Simulation summary

Task: estimate the DFT-r2SCAN result for Rb2LiTlF6 (Fm-3m).
Answer: unit cell volume 612.8 Å³ and number of atoms in the cell 40

Task: estimate the DFT-r2SCAN result for AuN2Ti3 (P63/mmc, #194).
Answer: unit cell volume (Z = 2) 145.1 Å³

Task: estimate the DFT-HSE06 result for NaLi2Sb (Fm-3m).
Answer: unit cell volume (Z = 4) 313.3 Å³

Task: estimate the r2SCAN+D4 result for SbScTe3 (Pnma, #62).
Answer: unit cell volume (Z = 4) 654.8 Å³